Simulation summary

When Sr$_2$CuGe$_3$ (Fmmm, orthorhombic) is calculated with r2SCAN meta-GGA, the color coordinate L* is 72, the a* is -1, the CIELAB yellow-blue coordinate b* is -2 and the CIELAB chroma C* is 2.
We ran r2SCAN meta-GGA on Sc$_5$BSe$_4$ (I4/m, tetragonal) and found that its color coordinate L* is 62, its a* is 0.00, its CIELAB yellow-blue coordinate b* is 2 and its CIELAB chroma C* is 2.
We ran r2SCAN meta-GGA on SrZnGaGe$_2$ (I$\bar{4}$m2, tetragonal) and found that its color coordinate L* is 83, its a* is -1, its CIELAB yellow-blue coordinate b* is 0.00 and its CIELAB chroma C* is 1.
When Y4Ru3 (I-43m) is calculated with r2SCAN meta-GGA, the color coordinate L* is 76, the a* is 3, the CIELAB yellow-blue coordinate b* is 6 and the CIELAB chroma C* is 7.
When CaRuRhSi$_2$ (I$\bar{4}$m2, tetragonal) is calculated with r2SCAN meta-GGA, the color coordinate L* is 75, the a* is 2, the CIELAB yellow-blue coordinate b* is 5 and the CIELAB chroma C* is 6.
When HfAu6In (C2/m) is calculated with r2SCAN meta-GGA, the color coordinate L* is 84, the a* is 1, the CIELAB yellow-blue coordinate b* is 5 and the CIELAB chroma C* is 5.
We ran r2SCAN meta-GGA on TiPdCu4 (F-43m) and found that its color coordinate L* is 80, its a* is -6, its CIELAB yellow-blue coordinate b* is 1 and its CIELAB chroma C* is 6.
We ran r2SCAN meta-GGA on PdAu$_2$Bi (P4/mmm, tetragonal) and found that its color coordinate L* is 82, its a* is 0.00, its CIELAB yellow-blue coordinate b* is 4 and its CIELAB chroma C* is 4.
We ran r2SCAN meta-GGA on Ca$_2$IrGa$_2$ (C2/c, monoclinic) and found that its color coordinate L* is 75, its a* is 2, its CIELAB yellow-blue coordinate b* is 5 and its CIELAB chroma C* is 5.
We ran r2SCAN meta-GGA on Ca3Y3Si4 (Amm2) and found that its color coordinate L* is 72, its a* is 0.00, its CIELAB yellow-blue coordinate b* is -2 and its CIELAB chroma C* is 2.
When LaAlSn (P-6m2) is calculated with r2SCAN meta-GGA, the color coordinate L* is 73, the a* is 3, the CIELAB yellow-blue coordinate b* is 2 and the CIELAB chroma C* is 4.
We ran r2SCAN meta-GGA on Ta$_2$Co$_3$ (Fdd2, orthorhombic) and found that its color coordinate L* is 83, its a* is 0.00, its CIELAB yellow-blue coordinate b* is 1 and its CIELAB chroma C* is 1.
We ran r2SCAN meta-GGA on ZrTa$_2$N$_4$ (Cmcm, orthorhombic) and found that its color coordinate L* is 62, its a* is 3, its CIELAB yellow-blue coordinate b* is 14 and its CIELAB chroma C* is 14.
When HfNbC2 (R-3m) is calculated with r2SCAN meta-GGA, the color coordinate L* is 61, the a* is 3, the CIELAB yellow-blue coordinate b* is -11 and the CIELAB chroma C* is 12.
When Y$_4$PtGe$_8$ (Pmm2, orthorhombic) is calculated with r2SCAN meta-GGA, the color coordinate L* is 76, the a* is 0.00, the CIELAB yellow-blue coordinate b* is 1 and the CIELAB chroma C* is 1.
We ran r2SCAN+rVV10 on TaTe$_2$ (C2/m, monoclinic) and found that its color coordinate L* is 68, its a* is -2, its CIELAB yellow-blue coordinate b* is -1 and its CIELAB chroma C* is 2.
We ran r2SCAN meta-GGA on Y$_2$NiSn (P2$_1$/m, monoclinic) and found that its color coordinate L* is 77, its a* is -1, its CIELAB yellow-blue coordinate b* is 10 and its CIELAB chroma C* is 10.
We ran r2SCAN meta-GGA on Sc$_4$Ru$_2$CuSn (R$\bar{3}$m, rhombohedral) and found that its color coordinate L* is 72, its a* is -2, its CIELAB yellow-blue coordinate b* is -1 and its CIELAB chroma C* is 3.
When LaRh$_2$Ga$_2$ (P4/nmm, tetragonal) is calculated with r2SCAN meta-GGA, the color coordinate L* is 79, the a* is -3, the CIELAB yellow-blue coordinate b* is 1 and the CIELAB chroma C* is 3.
We ran r2SCAN meta-GGA on NiCu$_2$Zn$_5$ (I4/mmm, tetragonal) and found that its color coordinate L* is 80, its a* is -2, its CIELAB yellow-blue coordinate b* is -4 and its CIELAB chroma C* is 4.
We ran r2SCAN meta-GGA on CaThH$_4$ (P4/mmm, tetragonal) and found that its color coordinate L* is 63, its a* is -2, its CIELAB yellow-blue coordinate b* is 25 and its CIELAB chroma C* is 25.
When ZrTe$_2$ (C2/m, monoclinic) is calculated with r2SCAN+rVV10, the color coordinate L* is 72, the a* is -3, the CIELAB yellow-blue coordinate b* is -1 and the CIELAB chroma C* is 3.
We ran r2SCAN meta-GGA on Y$_3$Co$_2$In (P4/mmm, tetragonal) and found that its color coordinate L* is 75, its a* is 1, its CIELAB yellow-blue coordinate b* is -1 and its CIELAB chroma C* is 2.
We ran r2SCAN meta-GGA on ScMgNiPt (F$\bar{4}$3m, cubic) and found that its color coordinate L* is 76, its a* is 4, its CIELAB yellow-blue coordinate b* is 13 and its CIELAB chroma C* is 14.